DFT results

formula  symmetry  functional  result
MgPt  Pm-3m  PBE  cell volume V 31.82 Å³; number of formula units Z 1
CaMg$_3$Au$_2$  Pmc2$_1$  r²SCAN  conventional cell volume 258.4 Å³; number of atoms in the cell 12; volume per atom 21.53 Å³
ZrSnS4  P21/m  LDA  unit cell volume (Z = 2) 256.9 Å³
KIn(C$_2$O$_4$)$_2$·4H$_2$O  I4$_1$/a  r²SCAN+rVV10  unit-cell volume (104 atoms) 1064 Å³
FrCs$_2$Bi  Fm-3m  r²SCAN+rVV10  unit-cell volume (16 atoms) 801.4 Å³
BaPtGe3  Fmm2  r²SCAN  unit cell volume 432.9 Å³; number of atoms in the cell 20
hexagonal NiS  -  rev-vdW-DF2  volume of the unit cell (Z = 2) 52.88 Å³; volume per atom 13.22 Å³
LaTaO4  Cmc21  PET-MAD-S 1.6+D3(BJ) (machine-learned potential)  volume of the unit cell 323.5 Å³; number of atoms in the cell 24
LiScS$_2$  R-3m  PET-OMat-S (machine-learned potential)  unit cell volume (hexagonal axes, Z = 3) 216.0 Å³; volume per atom 18.00 Å³
LaAuAs  P3m1  vdW-DF-C09  unit cell volume (3 atoms) 70.79 Å³
Sc$_4$Ga$_5$Si$_2$  P2/m  r²SCAN  conventional cell volume 200.3 Å³; number of formula units Z 1
In$_8$Ga$_3$AlAs$_{12}$  I-4  HSE06  unit-cell volume (Z = 2) 1271 Å³
forsterite (Mg2SiO4)  Pnma  r²SCAN  unit cell volume (28 atoms) 287.6 Å³
Li$_2$GaAlO$_4$  C2/m  r²SCAN  volume of the unit cell 134.6 Å³; number of formula units Z 2; volume per atom 8.410 Å³
hexagonal close-packed Mg  -  PBEsol  cell volume (2 atoms) 44.98 Å³; volume per atom 22.49 Å³
Ti$_7$Ge  Pma2  r²SCAN  unit-cell volume (80 atoms) 1356 Å³